{"formula": "Ga3Ge", "sg": "P63/mmc", "xc": "r2SCAN", "interband ε2 (3 eV)": 4.6, "interband ε2 (5 eV)": 1.3}
{"formula": "LaCu9Al4", "sg": "I4/mcm", "xc": "r2SCAN", "interband ε2 (3 eV)": 8.9, "interband ε2 (5 eV)": 6.9}